Calculated properties

Formula; Space group; Functional; Result
Y4Te4O26S4; P-1; r2SCAN; "slope of Eg versus pressure -128 meV/GPa; computed ∂Eg/∂(ln V) 2.67 eV; computed direct band gap deformation potential ∂Eg,dir/∂ln V 2.65 eV; bulk modulus 21.0 GPa"
Mg2CuTeO6; P1; r2SCAN; "slope of Eg versus pressure -40.8 meV/GPa; computed ∂Eg/∂(ln V) 5.33 eV; computed direct band gap deformation potential ∂Eg,dir/∂ln V 5.05 eV; logarithmic volume derivative of the magnetic moment 0.08; bulk modulus 131 GPa"